Simulation summary

Within PBEsol, NaBC (P6$_3$/mmc) ((0001) in-plane biaxial strain of +3%, no out-of-plane cell relaxation) (remark: doubtful) is found to have a mean electronic relative permittivity of 9.046 and a long-wavelength refractive index (mean over directions) of 3.008.
Within PBEsol with spin–orbit coupling, IrRhLa (Imma) is found to have a plasma energy (a) of 2.6 eV, a plasma energy (b) of 2.5 eV and a plasma energy (c) of 2.4 eV.